formula & space group & functional & bulk modulus [GPa] & experiment \\
\hline
hawleyite (cadmium sulfide) & - & DFT-LDA & 69 & CdS (greenockite, P63mc): bulk modulus = 62.7 GPa (single crystal, 298 K, adiabatic) \\
Sc$_4$C$_2$As & Cmcm & r2SCAN meta-GGA & 122 & - \\